DFT results

## CuPN$_{2}$ (space group R$\bar{3}$m)
r²SCANh results
cell volume V (hexagonal axes): 106.4 Å³
number of atoms in the cell: 12
volume per atom: 8.870 Å³

## HfZrSi$_{2}$O$_{8}$ (space group I$\bar{4}$)
MACE-MPA-0 (machine-learned potential) results
volume of the conventional unit cell: 242.3 Å³
number of formula units Z: 2
volume per atom: 10.09 Å³

## NbRuRhAl intermetallic (space group P4mm)
PET-OMat-S (machine-learned potential) results
cell volume V: 59.53 Å³
number of atoms in the cell: 4
volume per atom: 14.88 Å³

## Hg3Zn7Si10As20 (space group C2)
r2SCAN meta-GGA results
unit cell volume (80 atoms): 1777 Å³

## Cs$_{2}$TiO$_{3}$ (cesium titanium oxide) (space group Cmcm)
r2SCAN meta-GGA results
unit cell volume: 561.8 Å³
number of atoms in the cell: 24

## Li$_{6}$SrIn intermetallic (space group R$\bar{3}$m)
r2SCAN meta-GGA results
unit-cell volume (hexagonal axes): 592.1 Å³
number of atoms in the cell: 24
volume per atom: 24.67 Å³

## PtCuAl4 (space group R-3m)
r2SCAN meta-GGA results
cell volume V (hexagonal axes, 18 atoms): 296.5 Å³

## wurtzite AlP (space group P63mc)
r²SCAN+D4 results
unit cell volume: 81.22 Å³
number of formula units Z: 2

## TiIrZnAl intermetallic (space group F$\bar{4}$3m)
rVV10 results
unit cell volume (Z = 4): 237.2 Å³

## Y$_{2}$Cu$_{2}$Ga intermetallic (space group Cmmm)
r2SCAN meta-GGA results
conventional cell volume (Z = 2): 198.6 Å³
volume per atom: 19.86 Å³

## Mg$_{2}$RuRhAs$_{2}$ (magnesium ruthenium rhodium arsenide) (space group Ibam)
r2SCAN meta-GGA results
conventional cell volume (24 atoms): 406.1 Å³

## CaLaCu$_{2}$O$_{4}$ (calcium lanthanum copper oxide) (space group Pmma)
HSE06 hybrid DFT results
volume of the conventional unit cell: 236.5 Å³
number of formula units Z: 2
volume per atom: 14.78 Å³

## Rh3Al4 (space group P4/mmm)
DFT (PBE) results
volume of the unit cell (Z = 1): 104.6 Å³

## nordenskiöldine (CaB$_{2}$SnO$_{6}$)
PET-OMAD-S (machine-learned potential) results
volume of the unit cell (hexagonal axes): 329.6 Å³
number of atoms in the cell: 30
volume per atom: 10.99 Å³

## Th4Si3S (space group Cmmm)
r2SCAN meta-GGA results
unit cell volume (16 atoms): 429.3 Å³
volume per atom: 26.83 Å³

## LuCrB4 (space group Cmmm)
r2SCAN meta-GGA results
cell volume V: 224.2 Å³
number of formula units Z: 4
volume per atom: 9.340 Å³